Calculated properties

r²SCAN+D4 gives Tl2CeP2S7 (P21/c) a volume of the conventional unit cell of 1232 Å³, a number of formula units Z of 4 and a volume per atom of 25.66 Å³.
DFT-PBE gives CsCuNiSe2 (I-4m2) a volume of the conventional unit cell (10 atoms) of 243.2 Å³ and a volume per atom of 24.32 Å³.
r²SCAN+D4 predicts that IrO$_{2}$F$_{3}$ (No. 12) has a volume of the conventional unit cell (24 atoms) of 332.6 Å³.
DFT-PBE gives CaMg$_{2}$Bi$_{2}$ (No. 164) a volume of the conventional unit cell of 155.0 Å³ and a number of formula units Z of 1.
MACE-MPA-0 (machine-learned potential) gives Ti$_{3}$GeO$_{8}$ (No. 10) a volume of the conventional unit cell of 125.3 Å³ and a number of formula units Z of 1.
DFT-PBEsol predicts that Ga$_{2}$AlPAs$_{2}$ (No. 119) has a volume of the conventional unit cell of 262.2 Å³, a number of atoms in the cell of 12 and a volume per atom of 21.85 Å³.
SevenNet-0 (machine-learned potential) gives rock-salt YS (Fm-3m) a volume of the conventional unit cell (8 atoms) of 170.1 Å³.
DFT-PBEsol predicts that Mg$_{4}$GaSb (No. 166) has a volume of the conventional unit cell (hexagonal axes, Z = 3) of 430.9 Å³.
DFT-r2SCAN gives GdCuGa (Pnma) a volume of the conventional unit cell (12 atoms) of 229.8 Å³.
DFT-PBEsol gives Cd$_{2}$Mg$_{3}$ZnO$_{6}$ (No. 1) a volume of the conventional unit cell (Z = 1) of 157.3 Å³.
DFT-r2SCAN predicts that CsPF6 (R-3) has a volume of the conventional unit cell (hexagonal axes, Z = 3) of 385.2 Å³.
PET-OMAD-S (machine-learned potential) predicts that Ge11Si (Cm) has a volume of the conventional unit cell (24 atoms) of 540.4 Å³.
DFT-PBE predicts that rutile TiO$_{2}$ has a volume of the conventional unit cell (Z = 2) of 63.90 Å³.
DFT-PBE predicts that ScLuAl$_{2}$O$_{6}$ (No. 51) has a volume of the conventional unit cell of 198.9 Å³ and a number of formula units Z of 2.
MACE-MPA-0 (machine-learned potential) gives RbKPt$_{2}$O$_{4}$ (No. 38) a volume of the conventional unit cell (16 atoms) of 332.9 Å³.
DFT-PBEsol predicts that V$_{2}$W$_{3}$CN$_{4}$ (No. 156) has a volume of the conventional unit cell (10 atoms) of 94.75 Å³ and a volume per atom of 9.475 Å³.
rVV10 predicts that P$_{2}$TeS$_{8}$ (No. 12) (remark: doubtful: it relaxed to a cell whose proportions differ from the given one's by over 8%) has a volume of the conventional unit cell of 565.5 Å³ and a number of formula units Z of 2.
r²SCAN+rVV10 gives C$_{14}$H$_{18}$N$_{2}$O$_{5}$Zn (No. 15) a volume of the conventional unit cell of 1267 Å³ and a number of formula units Z of 4.
r²SCAN+rVV10 gives CsRb$_{3}$K$_{4}$I$_{8}$ (No. 166) a volume of the conventional unit cell (hexagonal axes) of 2243 Å³, a number of formula units Z of 3 and a volume per atom of 46.72 Å³.
DFT-r2SCAN predicts that cubic CsPbF$_{3}$ (No. 221) has a volume of the conventional unit cell of 112.8 Å³ and a number of atoms in the cell of 5.
HISS predicts that YFe2C2 (I4/mmm) has a volume of the conventional unit cell (10 atoms) of 109.8 Å³.
TM predicts that MgNi2Sb (Fm-3m) has a volume of the conventional unit cell of 223.9 Å³, a number of atoms in the cell of 16 and a volume per atom of 13.99 Å³.
PET-MAD-S 1.6 (machine-learned potential) gives orthorhombic SnF$_{2}$ (remark: doubtful: it relaxed to a cell whose proportions differ from the given one's by over 8%) a volume of the conventional unit cell of 216.3 Å³ and a number of formula units Z of 4.
DFT-r2SCAN predicts that Mg$_{6}$Pt$_{5}$Cu (No. 10) has a volume of the conventional unit cell (Z = 1) of 185.0 Å³.